Simulation summary

Formula	Functional	Remark	Phonon contribution to the entropy at room temperature [k_B per atom]	Phonon zero-point energy [meV/atom]
a-(B2O3)0.68(Y2O3)0.32	r²SCAN+rVV10	a learned potential made the glass	1.79	108
a-Si0.71Y0.29O0.95N0.61	r²SCAN+rVV10	a learned potential made the glass	1.76	95.1
a-(SnO2)0.718(Ga2O3)0.106(In2O3)0.071(ZnO)0.106	r²SCAN+rVV10	a learned potential made the glass	2.42	67.5
a-Ge49Sb19Te32 (at.%)	r²SCAN+rVV10	a learned potential made the glass	5.17	23.5
a-(SiO2)0.701(B2O3)0.201(P2O5)0.097	r²SCAN+rVV10	a learned potential made the glass	1.66	112
amorphous Ti55Ta30Cu15 alloy (at.%)	r2SCAN meta-GGA	a learned potential made the glass; some cells are partly ordered	4.23	30.0
amorphous W56Cu39P5	r2SCAN meta-GGA	a learned potential made the glass; some cells are partly ordered	4.31	29.1
a-(B2O3)0.345(Al2O3)0.336(SiO2)0.319	r²SCAN+rVV10	a learned potential made the glass	1.60	109